Simulation summary

Task: estimate the r2SCAN+rVV10 result for glassy indium zinc oxide (Zn/(In+Zn) = 0.05) (remark: a learned potential made the glass).
Answer: phonon entropy Sph (T = 300 K) 2.74 k_B per atom and energy of zero-point motion 59.2 meV atom⁻¹

Task: estimate the r2SCAN result for LaRh2GaSi (I4mm).
Answer: energy above hull (E_hull) 0.0 meV atom⁻¹, cohesive energy (E_coh) 5.50 eV atom⁻¹, Fermi-level density of states 0.51 per eV per atom, bare Sommerfeld coefficient 6.00 mJ/(mol K²) and crystallographic density Dx 8.05 g cm⁻³

Task: estimate the r2SCAN result for Ge2 Ir1 Sr1 (Cmcm, no. 63).
Answer: energy above hull (E_hull) 10 meV atom⁻¹, cohesive energy (E_coh) 4.82 eV atom⁻¹, Fermi-level density of states 0.43 per eV per atom, bare Sommerfeld coefficient 4.08 mJ/(mol K²), crystallographic density Dx 8.29 g cm⁻³ and ΔHf (incl. SOC) -0.647 eV atom⁻¹

Q: What does r2SCAN give for Al1 Ca1 N1 Y2 (P4/mmm, no. 123)?
A: The energy above hull (E_hull) is 35 meV atom⁻¹, the cohesive energy (E_coh) is 4.70 eV atom⁻¹, the Fermi-level density of states is 0.11 per eV per atom, the bare Sommerfeld coefficient is 1.25 mJ/(mol K²) and the crystallographic density Dx is 3.89 g cm⁻³.